At the N12 level, TiPd7 [I4/mmm, tetragonal] shows a volume of the unit cell (16 atoms) of 235.7 Å³. According to r²SCAN+rVV10, calcium hexafluoroplatinate [P-31c, trigonal] has a cell volume of 226.6 Å³, a number of atoms in the cell of 16 and a volume per atom of 14.16 Å³. At the r2SCAN level, HfCoSi [P4/nmm] shows a unit-cell volume of 86.76 Å³ and a number of atoms in the cell of 6. According to rev-vdW-DF2, Ni2SSe [P3m1, trigonal] has a unit cell volume (12 atoms) of 199.4 Å³.